DFT results

tetragonal TlCuF₃ (thallium copper fluoride) (I4/mcm, tetragonal) by DFT (r2SCAN) → distance to the next valence band of its spin 0.00 eV
MnAl2WO8 (Cmmm) by r2SCAN+U → distance to the next valence band of its spin 0.35 eV
BaTh2NpN5 (Immm) by DFT (r2SCAN) → distance to the next valence band of its spin 1.12 eV
triclinic Mn₃Fe₂CrP₆O₂₄ (P1, triclinic) by r2SCAN+U → distance to the next valence band of its spin 0.40 eV, distance to the valence top of the other spin 0.09 eV
tetragonal LiFeAlF₆ (lithium iron aluminum fluoride) (P4₂nm, tetragonal) by r2SCAN+U → distance to the next valence band of its spin 0.00 eV, distance to the valence top of the other spin 1.86 eV
trigonal LiSrPuBr₆ (lithium strontium plutonium bromide) (P3̄1c, trigonal) by r2SCAN+rVV10 → distance to the next valence band of its spin 0.00 eV, distance to the valence top of the other spin 1.66 eV
RbMnP2O7 (P21/c) by r2SCAN+U → distance to the next valence band of its spin 0.00 eV
Ba3MnNb2O9 (P-3m1) by r2SCAN+U → distance to the next valence band of its spin 0.02 eV
rhombohedral CaNi₂P₂O₈ (R3̄, rhombohedral) by r2SCAN+U → distance to the next valence band of its spin 0.00 eV
monoclinic Li₂CoBr₄ (lithium cobalt bromide) (P2/m, monoclinic) by r2SCAN+U → distance to the next valence band of its spin 0.09 eV
monoclinic CsRb₂NpF₆ (cesium rubidium neptunium fluoride) (C2/m, monoclinic) by DFT (r2SCAN) → distance to the next valence band of its spin 0.17 eV
Ca2MnWN4 (Pmn21) by DFT (r2SCAN) → distance to the next valence band of its spin 0.00 eV
orthorhombic manganese tetrafluoroborate (Pnma, orthorhombic) by r2SCAN+U → distance to the next valence band of its spin 0.00 eV
Ca2MnGaS5 (Cmc21) by DFT (r2SCAN) → distance to the next valence band of its spin 0.00 eV
triclinic SrAg₂CuCl₆ (strontium silver copper chloride) (P1, triclinic) by r2SCAN+rVV10 → distance to the next valence band of its spin 0.02 eV
monoclinic ZnPdF₅ (zinc palladium fluoride) (C2/c, monoclinic) by DFT (r2SCAN) → distance to the next valence band of its spin 0.74 eV
TlVCl3 (P63/mmc) by r2SCAN+U+rVV10 → distance to the next valence band of its spin 0.00 eV
AmAt2·2H2O (C2/c) by DFT (r2SCAN) → distance to the next valence band of its spin 0.00 eV, distance to the valence top of the other spin 1.72 eV
monoclinic V₂I₃Br₃ (Pm, monoclinic) by r2SCAN+U+rVV10 → distance to the next valence band of its spin 0.01 eV
monoclinic RbAs₂Cl₈ (C2/m, monoclinic) by r2SCAN+rVV10 → distance to the next valence band of its spin 0.44 eV
rhombohedral Bi₂CoTiO₆ (bismuth cobalt titanium oxide) (R3, rhombohedral) by r2SCAN+U → distance to the next valence band of its spin 0.10 eV
OsF6 (Pnma) by r2SCAN+rVV10 → distance to the next valence band of its spin 0.00 eV
orthorhombic AgNiCo₂F₈ (silver nickel cobalt fluoride) (Cmmm, orthorhombic) by r2SCAN+U → distance to the next valence band of its spin 0.09 eV
monoclinic NaPbPdO₄ (sodium lead palladium oxide) (C2/c, monoclinic) by DFT (r2SCAN) → distance to the next valence band of its spin 0.09 eV